First-principles data

Fe6GaGe (space group P4/mmm) by r2SCAN → unit cell volume (8 atoms) 96.88 Å³
S$_2$Ti (space group P$\bar{3}$m1) by PBE+D3(BJ) → unit cell volume (Z = 1) 53.78 Å³
CoGeNiSi (space group Pmc2$_1$) by HISS → unit cell volume (8 atoms) 96.13 Å³
CrGaGeS$_5$ (space group P$\bar{1}$) by r2SCAN+rVV10 → unit cell volume (32 atoms) 664.0 Å³, volume per atom 20.75 Å³
Ru3Os2ZnSi4 (space group P4/mmm) by r2SCAN → unit cell volume (Z = 1) 126.9 Å³, volume per atom 12.69 Å³
BaIn$_3$Zn (space group I4mm) by r2SCAN → unit cell volume (10 atoms) 274.3 Å³
BaO$_4$Tm$_2$ (space group Pnma) by r2SCAN → unit cell volume (28 atoms) 416.6 Å³, volume per atom 14.88 Å³
In$_2$Pd (space group Fm$\bar{3}$m) by MACE-MPA-0 (machine-learned potential) → unit cell volume (Z = 4) 271.6 Å³
Cs$_2$F$_7$Hg$_2$Tl (space group I4/mmm) by r2SCAN → unit cell volume (24 atoms) 493.2 Å³, volume per atom 20.55 Å³
FeInMg$_3$N$_4$ (space group Pna2$_1$) by r2SCAN → unit cell volume 928.8 Å³, number of atoms in the cell 72
InAl3P3As (space group R3m) by SCAN+rVV10 → unit cell volume (hexagonal axes) 530.5 Å³, number of atoms in the cell 24
PtPd6Cu (space group P4/mmm) by PBEsol → unit cell volume (Z = 1) 114.1 Å³, volume per atom 14.27 Å³
Al$_3$GaO$_6$ (space group R3) by LDA → unit cell volume (hexagonal axes) 258.3 Å³, number of formula units Z 3
CdInY$_2$ (space group Fm$\bar{3}$m) by r2SCAN → unit cell volume (16 atoms) 419.8 Å³
CSi$_{11}$ (space group Pmm2) by GFN1-xTB (tight binding) → unit cell volume (Z = 1) 238.5 Å³, volume per atom 19.87 Å³
Ir$_2$Li$_5$PdPt$_2$ (space group Amm2) by r2SCAN+rVV10 → unit cell volume (20 atoms) 266.6 Å³
CoRu (space group Pm) by PBEsol → unit cell volume 95.18 Å³, number of atoms in the cell 8
LiPbSCl (space group P4/mmm) by r2SCAN → unit cell volume (4 atoms) 96.88 Å³
wurtzite CdTe (space group P6$_3$mc) by PET-OMat-S+D3(BJ) (machine-learned potential) → unit cell volume 138.9 Å³, number of atoms in the cell 4, volume per atom 34.71 Å³
ordered K$_{0.4}$Li$_{0.6}$Br (space group C2/m) by r2SCAN → unit cell volume (20 atoms) 545.0 Å³
Cd$_5$S$_2$Se$_2$Te (space group P$\bar{1}$) by MACE-MPA-0 (machine-learned potential) → unit cell volume 238.2 Å³, number of formula units Z 1
PtSeO3 (space group C2/m) by r2SCAN+rVV10 → unit cell volume (20 atoms) 291.6 Å³
AuBiF$_4$ (space group Cmmm) by optB88-vdW → unit cell volume (12 atoms) 230.9 Å³
CaS$_2$Se$_2$Y$_2$ (space group Pnma) by r2SCAN+rVV10 → unit cell volume (28 atoms) 697.2 Å³, volume per atom 24.90 Å³
VWPt2 (space group Cmmm) by r2SCAN → unit cell volume 118.3 Å³, number of atoms in the cell 8, volume per atom 14.79 Å³
CFGdN$_2$ (space group Cmcm) by r2SCAN → unit cell volume (Z = 4) 241.2 Å³
AlNi$_3$Zn$_2$ (space group Cmmm) by HSE06 → unit cell volume 141.5 Å³, number of formula units Z 2
ordered In$_{0.6}$Al$_{0.4}$As$_{0.8}$Sb$_{0.2}$ (space group Imm2) by HSE06 → unit cell volume (20 atoms) 546.8 Å³
ordered Mg$_{0.5}$Cd$_{0.25}$Zn$_{0.25}$O (space group Pmmm) by r2SCAN → unit cell volume (8 atoms) 84.12 Å³
HfO$_3$Zn (space group R$\bar{3}$c) by r2SCAN → unit cell volume (hexagonal axes) 354.0 Å³, number of atoms in the cell 30
Fe$_6$SiZn (space group P4/mmm) by PBEsol → unit cell volume 87.88 Å³, number of formula units Z 1
LiBi2TaS6 (space group R3) by r2SCAN → unit cell volume (hexagonal axes) 702.0 Å³, number of atoms in the cell 30, volume per atom 23.40 Å³